Simulation summary

Formula & Symmetry & System & Functional & Remark & Result \\
\hline
GaTe1−xSex (x = 0.364) & P63/mmc & random substitutional alloy & HSE06 hybrid DFT & - & calculated energy gap including spin-orbit interaction 1.20 eV; calculated Eg^dir 1.51 eV; calculated band gap bowing parameter 0.04 eV \\
cubic Po1 Zn1 & F-43m & - & HSE06+SOC & - & undoped thermopower S at 300 K with relaxation time inversely proportional to the DOS -67 μV K⁻¹; undoped thermopower S at 600 K with relaxation time inversely proportional to the DOS -58 μV K⁻¹; undoped thermopower S at 900 K with relaxation time inversely proportional to the DOS -53 μV K⁻¹ \\
amorphous Ta50Hf24La20W6 oxide & - & - & r²SCAN+rVV10 & a learned potential made the glass & density 7.659 g/cc; tensile modulus 87.034 GPa; avg. CN of cations 6.106; mean bond distance 2.129 Å; formation energy per atom -3.286 eV per atom \\
monoclinic La2 N5 Nb2 & C2/m & - & r2SCAN meta-GGA & metallic, and in good metals electrons carry most of the heat & ratio of bulk to shear moduli (K/G) 1.83; vl 5.99 km s⁻¹; shear wave velocity 3.37 km s⁻¹; mean sound velocity vm 3.75 km s⁻¹; ΘD 456 K; κph,min 1.2 W m-1 K-1 \\
ScAlN2(100) [wurtzite (11-20)]/InN(10-10) junction & - & - & r²SCAN+rVV10 with HSE06 band edges & - & ΔEv (ScAlN2 relative to InN) -0.56 eV; ΔEc (ScAlN2 relative to InN) 2.96 eV \\
monoclinic Br4 F2 K2 Pd1 & C2/m & - & r²SCAN+rVV10 & - & mean atoms-in-molecules (AIM) charge on K 0.87 e; mean atoms-in-molecules (AIM) charge on Pd 1.10 e; mean atoms-in-molecules (AIM) charge on Br -0.39 e; mean atoms-in-molecules (AIM) charge on F -0.64 e \\
Ba2Ag2Al3 & C2/m & - & r2SCAN meta-GGA & - & DOS at the Fermi level 0.53 per eV per atom \\
monoclinic Cs2 Pb1 S4 Zn2 & C2/m & - & r²SCAN+rVV10 & - & energy above hull (E_hull) 21 meV per atom; energy of cohesion 3.34 eV per atom; density 4.97 g/cc; heat of formation with spin-orbit effects included -1.054 eV per atom \\
alpha-Al2O3 & R-3c & defect pair of Cl replacing O and Cl replacing O & r2SCAN meta-GGA & - & metastable charge-state transition level (2+/+) referenced to the VBM 6.39 eV; metastable charge-state transition level (+/0) referenced to the VBM 6.29 eV \\
orthorhombic Br2 Cd1 Cl2 Tl2 & Ama2 & - & r²SCAN+rVV10 & - & density 5.72 g/cc; E_hull (compound itself excluded from the hull) 47 meV per atom; energy of cohesion 2.77 eV per atom \\
monoclinic O8 P2 Pb3 & C2/c & - & r2SCAN meta-GGA & - & electron Fröhlich coupling constant 3.43; electron polaron binding energy Ep 152 meV; electron polaron mass 1.6 m0; dimensionless Fröhlich hole–phonon coupling constant 5.26; hole polaron stabilization energy 239 meV; mean energy of the longitudinal polar phonons 42 meV \\
tetragonal Ga4 Ni3 Rh1 Y2 & P-4m2 & - & r2SCAN meta-GGA & - & DOS at the Fermi level 0.59 per eV per atom \\
Im-3m W(110) on Ibam Ba2ZnAs2(010) & - & - & r²SCAN+rVV10 & - & shortest distance across the interface 2.57 Å; interface dipole Δ 2.95 eV \\
ReIrAl3 & I41/amd & - & revTPSS & - & atomic volume 13.8 Å³/atom \\
calcium ferrite-type SrIn2O4 & - & uniaxial strain ε = -1.2% along [001] & r2SCAN meta-GGA & - & lowest q = 0 optical phonon frequency ν_opt (minus sign if imaginary) 71.63 cm^-1; average high-frequency dielectric constant 4.179; long-wavelength index of refraction (isotropic average) 2.044 \\
a-SiSe (atomic ratio Si:Se = 44:56) & - & - & r²SCAN+rVV10 & a learned potential made the glass & mean Z*_Se -1.26 e; mean Z*_Si 1.60 e \\
triclinic C8H14N2O7 & P-1 & - & r²SCAN+rVV10 shifted to the HSE06 gap & - & n(0) 1.62; high-frequency dielectric constant 2.64; real part of the complex refractive index at 589 nm 1.64; zero-frequency electronic birefringence Δn(0) 0.155; 589 nm birefringence 0.166; Abbe value 47 \\
tetragonal Co2 Cu1 Pd9 & P4/mmm & - & r2SCAN meta-GGA & - & Co 3d projected DOS at the Fermi level (states/eV per Co atom) 0.87; Pd 4d projected DOS at the Fermi level (states/eV per Pd atom) 0.89; Cu 3d projected DOS at the Fermi level (states/eV per Cu atom) 0.22 \\
tetragonal Ba1 Cu1 Sb1 & I41md & - & r²SCAN+rVV10 shifted to the HSE06 gap & - & no(589 nm) 4.94; refractive index at 589 nm for light polarized along c 4.68 \\
orthorhombic K2 O2 & Immm & - & r²SCAN+SOC & - & r2SCAN gap with SOC 2.69 eV \\
hexagonal Cs6 Nb1 P4 & P63mc & - & HSE06 hybrid DFT & - & largest absolute integrated magnetization in any P atomic sphere 0.17 Bohr magnetons; largest absolute integrated magnetization in any Nb atomic sphere 0.11 Bohr magnetons \\
tetragonal B1 In1 N2 (110) surface & I-42d & 4.8 Å thick film & MGGAC & - & surface electron affinity (EA) 3.92 eV \\
rhombohedral Bi3 Se4 & R-3m & silicon dissolved at low concentration & r²SCAN+rVV10 & it replaces Se; with a chemical potential of -0.73 eV for the replaced atom & E_sol relative to the pure solute element 0.14 eV \\
monoclinic Al1 As4 In3 & Pm & - & WC & - & calculated minimum direct energy gap 0.150 eV \\